[r2SCAN+rVV10] orthorhombic AgZnGaTe3 (space group C222, No. 21), (011) slab: VBM depth below vacuum = 5.36 eV
[r2SCAN+D3(BJ)] rhombohedral SrBi2O4 (space group R-3m, No. 166), 2D sheet, 1 monolayer (remark: doubtful: two programs disagree under rVV10): me* = 1.71 m₀
[r2SCAN+SOC] La5Sb3Br (space group P63/mcm), neutral Sb-on-Br antisite, 36-atom cell, from the pure elements (remark: doubtful: it includes the strain energy of another functional's geometry): formation enthalpy = 1.62 eV
[r2SCAN+U] monoclinic NiCo3F12 (space group C2/c, No. 15): shear elastic modulus = 39 GPa, tensile modulus = 88 GPa
[r2SCAN] monoclinic Y2Sc (space group C2/m, No. 12): 4d-projected electron count per Y site in the occupied bands = 2.1, centroid of the occupied Y 4d PDOS (EF = 0) = -0.98 eV, 3d-projected electron count per Sc site in the occupied bands = 1.7, centroid of the occupied Sc 3d PDOS (EF = 0) = -0.76 eV
[r2SCAN] Ba2CePtO6 (space group Fm-3m): position of the strongest infrared absorption band = 547 cm⁻¹, IIR of the strongest band = 8243 km/mol, infrared intensity sum = 11088 km/mol, wavenumber of the highest-lying longitudinal polar phonon = 683 cm⁻¹
[r2SCAN + spin-orbit coupling] monoclinic MgZn3O4 (space group Cm, No. 8), hole-type charge carriers: S (900 K, doping 1e+18 cm⁻³) = 821 uV/K, S (900 K, doping 1e+19 cm⁻³) = 623 uV/K, S (900 K, doping 1e+20 cm⁻³) = 425 uV/K, S (900 K, doping 1e+21 cm⁻³) = 234 uV/K
[r2SCAN+rVV10] monoclinic Na2Ni2NpTe4 (space group C2/m, No. 12): (ρλ)_max (worst transport axis) = 171 ×10⁻¹⁶ Ω m², degree of spin polarization of the current = 34 %
[PET-OMat-S+D3(BJ) (machine-learned potential)] monoclinic Se (space group C2/m, No. 12), P = 3 GPa: lowest zone-centre optic mode frequency (negative when imaginary) = 27.39 cm⁻¹
[r2SCAN+rVV10] MgRhF6 (space group C2/m): energy above the convex hull = 47 meV per atom, E_coh per atom = 4.11 eV/atom, density = 4.17 g/cm^3
[r2SCAN shifted to the HSE06 gap] AgSnF6 (space group P-1): direct absorption edge (α = 1 μm⁻¹) = 2.97 eV, calculated absorption onset relative to the band gap = 0.09 eV, direct absorption edge (α = 10 μm⁻¹) = 3.00 eV, α_direct at λ = 589 nm = 0.00 per μm, ideal solar conversion efficiency of a 0.5 micron thick PV cell without phonon-assisted absorption = 3.4 %
[r2SCAN] orthorhombic Rb2C2O4 (space group Pbam, No. 55), (010) slab, top layer RbO, then C: energy of occupied surface states above the valence band maximum = 0.23 eV, isotropic surface stress f (tensile positive) = 0.3 N/m